Calculated properties

MgZn4Co6O16 (Cm) / r2SCAN+U / zz component of the Mg electric-field-gradient tensor in its principal axis system -2.77 ×10²¹ V/m² / asymmetry parameter of the electric field gradient at Mg 0.32 / magnitude of the Mg quadrupole coupling constant 13.3 MHz / highest nuclear quadrupole resonance frequency of magnesium 3.92 MHz
ZnAgNO$_4$ (#82) / DFT (PBEsol) / volume 12.2 Å^3/atom